First-principles data

crystal; space group; method; net magnetic moment [μB per formula unit]
cubic Ta8Ir8Sr3Ba12KO48; #216; r2SCAN; 0.00